| formula | symmetry | theory | total magnetic moment per formula unit [μB] |
|---|---|---|---|
| La3Sc3Sb5Te | #156 | r²SCAN | 0.00 |